Computed values

Compound & Space group & Functional & Strongest infrared line wavenumber [cm^-1] & Intensity of the strongest infrared line [km/mol] & Total infrared absorption intensity [km/mol] & Frequency of the highest polar LO mode [cm^-1] \\
\hline
Li$_8$CeO$_6$ & R$\bar{3}$ & r2SCAN & 507 & 3030 & 8986 & 725 \\